Simulation summary

Formula, Space group, Functional, Result
orthorhombic Mo2RhIr5, "Amm2, orthorhombic", r²SCAN, bare conduction-electron plasma energy Ep 5.18 eV; minimum unscreened plasma energy over polarizations 4.97 eV; absorptance averaged over the solar spectrum in the opaque limit 35 %; luminous transmittance of a 10 nm thick film 9 %; bandwidth of hyperbolic dispersion 0.00 eV; average imaginary part of the interband relative permittivity (800–2500 nm) 50
Mg2PtAg, P4/mmm, r²SCAN, bare conduction-electron plasma energy Ep 7.52 eV; minimum unscreened plasma energy over polarizations 7.32 eV; −ε′/ε″ (633 nm) 1.5; absorptance averaged over the solar spectrum in the opaque limit 21 %; luminous transmittance of a 10 nm thick film 36 %; bandwidth of hyperbolic dispersion 0.00 eV
tetragonal Ag4Zn5, "I4/mmm, tetragonal", r²SCAN, bare conduction-electron plasma energy Ep 8.97 eV; lowest plasmon excitation energy 9.65 eV; −ε′/ε″ (633 nm) 1.5; absorptance averaged over the solar spectrum in the opaque limit 18 %; luminous transmittance of a 10 nm thick film 28 %; bandwidth of hyperbolic dispersion 0.00 eV
cubic AuTi2S4, "Fd-3m, cubic", r²SCAN, bare conduction-electron plasma energy Ep 2.02 eV; lowest plasmon excitation energy 19.20 eV; absorptance averaged over the solar spectrum in the opaque limit 62 %; luminous transmittance of a 10 nm thick film 39 %; average imaginary part of the interband relative permittivity (800–2500 nm) 11